DFT results

We ran DFT (r2SCAN) on wurtzite-stannite Cu2HgGeS4 and found that its K0 is 76 GPa.

When CuAlTe2 (space group I-42d) (-3% biaxial strain in the (100) plane) is calculated with r2SCAN+D3(BJ)-ATM, the E_strained − E_unstrained is 12.39 meV per atom and the mean in-plane stress σ∥ (positive = tensile) is -2.518 GPa.